Simulation summary

[r2SCAN meta-GGA] KYTe2 in R-3m: unit-cell volume (hexagonal axes) = 428.5 Å³, number of atoms in the cell = 12
[r²SCAN+rVV10] CuGa₃As₂Se₂ in P4̄m2, #115: unit cell volume (8 atoms) = 176.4 Å³, volume per atom = 22.05 Å³
[PET-OMat-S (machine-learned potential)] Ag3SiP7 in P21/m: volume of the conventional unit cell = 420.5 Å³, number of atoms in the cell = 22
[DFT (PBEsol)] Cu₂GaIn₃ in P4̄m2, #115: volume of the conventional unit cell = 116.1 Å³, number of formula units Z = 1
[DFT (PBE)] CsLiTeO₄ in I4̄, #82: conventional cell volume (Z = 2) = 299.0 Å³, volume per atom = 21.35 Å³
[MACE-MPA-0 (machine-learned potential)] spinel CdAl₂O₄: volume of the unit cell = 604.4 Å³, number of formula units Z = 8, volume per atom = 10.79 Å³
[r²SCAN+U] KMnCl₃ in P4/mbm, #127: conventional cell volume (10 atoms) = 250.5 Å³
[SevenNet-l3i5 (machine-learned potential)] FeCo3Cd4 in P4/mmm (remark: doubtful: it relaxed to a cell whose proportions differ from the given one's by over 8%): conventional cell volume (Z = 1) = 126.7 Å³
[r²SCAN+rVV10] Cd₂Ge₂AsP₃ in C2, #5: volume of the conventional unit cell = 365.6 Å³, number of formula units Z = 2
[r2SCAN meta-GGA] La₆AuSn₂ in P6̄2m, #189: conventional cell volume (9 atoms) = 298.3 Å³
[HSE06 hybrid DFT] MgGa₂SiAs₄ in I4̄2m, #121: unit cell volume = 371.0 Å³, number of atoms in the cell = 16
[r²SCANh] SrBi₂O₆ in P3̄1m, #162: unit-cell volume = 142.6 Å³, number of formula units Z = 1
[r2SCAN meta-GGA] TaCoAl5 in P4/mmm: volume of the unit cell = 106.0 Å³, number of atoms in the cell = 7, volume per atom = 15.14 Å³
[MACE-MPA-0 (machine-learned potential)] VNbWP₃ in R3, #146: cell volume V (hexagonal axes, Z = 3) = 260.6 Å³
[r²SCAN0] scheelite SrWO₄: volume of the conventional unit cell (24 atoms) = 347.5 Å³
[r2SCAN meta-GGA] ZrPd₂Au in Pmmn, #59: cell volume (Z = 2) = 134.2 Å³